First-principles data

## HfPd14Ag in P4/mmm, neutral Pd vacancy (site 2 of 5), 32-atom cell, from the pure elements
optB86b-vdW results
remark: doubtful: it includes the strain energy of another functional's geometry
formation enthalpy: 1.3 eV

## Bi2ZnF12, neutral F vacancy defect (site 1 of 6) in a sheet, 30-atom supercell, elemental reference states
HSE06 results
remark: doubtful: it includes the strain energy of another functional's geometry
formation enthalpy: 2.0 eV

## GaRhV6 in Pm-3, neutral Rh vacancy defect, 32-atom supercell, elemental reference states
r²SCAN results
formation enthalpy: 4.8 eV

## Ga3In3As2Sb4 in P3m1, neutral antisite As on the Ga sublattice (site 1 of 3), 36-atom supercell, elemental reference states
r²SCAN results
formation enthalpy: 1.6 eV

## GaTi4SiC2 in P-6m2, neutral antisite Ga on the Ti sublattice (site 2 of 2), 32-atom supercell, elemental reference states
r²SCAN results
formation enthalpy: 3.2 eV

## AuAl7 in Fm-3m, neutral Au vacancy, 64-atom cell, Au-rich
r2SCAN-L results
remark: doubtful: it includes the strain energy of another functional's geometry
formation enthalpy: 1.1 eV

## InAgGeSe4 in I-4, neutral Se vacancy defect, selenium-rich environment
HSE06 results
formation enthalpy: 1.9 eV

## matlockite-type BaFI, neutral I vacancy defect, 24-atom supercell, elemental reference states
SevenNet-l3i5+D3(BJ) (machine-learned potential) results
formation enthalpy: 2.4 eV